Calculated properties

HfS2 (0001)/cubic GeTe (111) interface by r2SCAN+rVV10 => work of separation 0.26 J/m², shortest distance across 2.94 Å, interface dipole 0.52 eV
Nb2Se (100)/InBO3 (10-11) interface by r2SCAN+rVV10 (remark: this method failed a lab check: work of separation) => work of separation 1.31 J/m²
Fm-3m NiSi2(110) on Fm-3m MgO(100) by r2SCAN+rVV10 (remark: this method failed a lab check: work of separation) => work of separation 0.464 J/m²
Bi2Se3 (0001)/Li3Sb (111) interface by r2SCAN+rVV10 => work of separation 0.51 J/m², shortest distance across 2.59 Å, interface dipole 1.42 eV
Al3Sc (111) deposited on V-terminated V2AlC (0001) by r2SCAN+rVV10 => work of separation 3.96 J/m², work of adhesion (at most twice the metal's surface energy) 3.00 J/m², contact angle 0 degrees, spacing 2.25 Å
Ag (001) deposited on NiSi2 (111) by r2SCAN+rVV10 => work of separation 2.01 J/m², work of adhesion (at most twice the metal's surface energy) 2.01 J/m², contact angle 56 degrees, spacing 1.98 Å
ZrTe3 (001)/Co2MnAl (110) interface by r2SCAN+rVV10 => work of separation 1.68 J/m², shortest distance across 2.46 Å, contact potential -0.00608 eV
Fm-3m K2Pt(111) on P63mc BeO(0001)A by r2SCAN+rVV10 => work of separation 1.01 J/m², shortest distance across 2.59 Å, interface dipole -1.53 eV
Nb4O5 (100)/BeO (11-20) interface by r2SCAN+rVV10 (remark: this method failed a lab check: work of separation) => work of separation 1.56 J/m²
AlInP2 (100) [zincblende (110)]/IrP3 (110) interface by r2SCAN+rVV10 => work of separation 2.03 J/m², shortest distance across 2.18 Å, interface dipole 0.34 eV
Imma Ca3GeO(001) on Fm-3m CdF2(110) by r2SCAN+rVV10 => work of separation 2.38 J/m², shortest distance across 2.16 Å
CuSbS2 (100)/SbI3 (10-11) interface by r2SCAN+rVV10 => work of separation 0.28 J/m², shortest distance across 2.55 Å, interface dipole 0.01 eV
SrTiO3 (110)/CuBSe2 (101) interface, lattice match 2 by r2SCAN+rVV10 => work of separation 1.01 J/m², shortest distance across 1.33 Å, interface dipole -1.35 eV
Sn (110)/β-W (110) interface by r2SCAN+rVV10 => work of separation 3.42 J/m², shortest distance across 2.71 Å, contact potential 0.422 eV
InSb (100)/Te (10-10) interface by r2SCAN+rVV10 => work of separation 0.46 J/m², shortest distance across 2.87 Å, interface dipole -0.08 eV
Cs2O (10-14)/BaSnO3 (100) interface by r2SCAN+rVV10 => work of separation 2.04 J/m², shortest distance across 1.99 Å, interface dipole -2.58 eV